r²SCAN+rVV10 run on VI2Br [C2/m] finished: interlayer sliding barrier = 1.46 meV/Å², barrier height for layer gliding (at the higher-barrier gap where there are two) = 1.46 meV/Å²
r²SCAN+rVV10 run on 6R-tantalum disulfide finished: interlayer sliding barrier = 2.25 meV/Å², barrier height for layer gliding (at the higher-barrier gap where there are two) = 2.55 meV/Å²
r²SCAN+rVV10 run on Mn2NbS6 [C2/m] finished: interlayer sliding barrier = 1.46 meV/Å², barrier height for layer gliding (at the higher-barrier gap where there are two) = 1.46 meV/Å²